CdThTeO6 (P-31c) by DFT-r2SCAN => number of electrons in occupied 5s states per Te atom 0.7, occupied Te 5s band centre relative to the VBM -8.99 eV, number of electrons in occupied 5p states per Te atom 1.2, occupied Te 5p band centre relative to the VBM -5.04 eV, number of electrons in occupied 2p states per O atom 5.0, occupied O 2p band centre relative to the VBM -2.15 eV
lapieite (CuNiSbS3), fluorine substitutional on sulfur, on the 4a site, fractional coordinates 0.21, 0.13, 0.91 by r²SCAN with HSE06 band edges => zero-phonon line energy E_ZPL for capture of a hole by the defect with charge 0 0.73 eV, reorganization energy for hole capture by the q = 0 defect 0.15 eV, mean phonon energy E_ph for capture of a hole by the 0 charge state 29 meV, lower-bound estimate of the Huang–Rhys parameter S for hole trapping in charge state 0 5.4, classical barrier for nonradiative hole capture in charge state 0 0.54 eV, photoluminescence peak energy for radiative recombination of a valence-band hole with the defect in charge state 0 0.58 eV
melt-quenched amorphous Zr0.76Ta0.13Nb0.11O2.12 by DFT-r2SCAN (remark: a learned potential made the glass) => dielectric constant κ (static) 21.950
Ca8GaAl2 (C2/m) by DFT-r2SCAN => elastic constant C46 0.2 GPa
Sr2YNbO6 (strontium yttrium niobate) (Pn-3) by DFT-r2SCAN => nearest-neighbour bond length d(Nb–O) 1.99 Å, nearest-neighbour bond length d(Y–O) 2.23 Å, nearest-neighbour bond length d(Sr–O) 2.53 Å
BaAg2AuZn (Imm2) by DFT-r2SCAN => Zn NQCC (absolute value) 4.25 MHz, frequency of the uppermost Zn NQR line 1.17 MHz
TaRuRhAl (F-43m) by DFT-r2SCAN => imaginary part of the dielectric constant due to interband transitions at 0.5 eV 39, imaginary part of the dielectric constant due to interband transitions at 0.75 eV 23, imaginary part of the dielectric constant due to interband transitions at 1 eV 15, imaginary part of the dielectric constant due to interband transitions at 1.25 eV 8.7, imaginary part of the dielectric constant due to interband transitions at 1.5 eV 8.6, imaginary part of the dielectric constant due to interband transitions at 2 eV 16
Mg2GaSbN4 (Pmn2_1), electron carriers by HSE06+SOC => maximum PF/τ at 300 K 1.9 ×10¹⁰ W/(m K² s), maximum PF/τ at 600 K 5.2 ×10¹⁰ W/(m K² s), maximum PF/τ at 900 K 9.3 ×10¹⁰ W/(m K² s)
B4N3P (Cm), under biaxial strain of -1.5% in the (001) plane by evGW0@r²SCAN => theoretical smallest valence-to-conduction band gap at the same k-point 2.118 eV
LaCl2F (C2/c) by DFT-r2SCAN => number of electrons in occupied 2p states per F atom 5.4, occupied F 2p band centre relative to the VBM -3.11 eV
Ti3V3Pt2 (Pmm2) by DFT-r2SCAN => nearest-neighbour bond length d(Ti–V) 2.42 Å, minimum V–V interatomic distance 2.43 Å, minimum Ti–Ti interatomic distance 2.44 Å, nearest-neighbour bond length d(Ti–Pt) 2.72 Å
Li2YPuF8 (I-4) by r²SCAN shifted to the HSE06 gap => RI at 589 nm (polarization ⊥ c) 1.50, refractive index along the c axis at 589 nm 1.52